DFT results

According to WC, BaTiSe3 (P4mm) has a unit cell volume (Z = 1) of 125.7 Å³.